Calculations on MgLa$_2$GeO$_6$ (space group C2/m) with MS1 yield a unit cell volume (Z = 2) of 236.0 Å³ and a volume per atom of 11.80 Å³.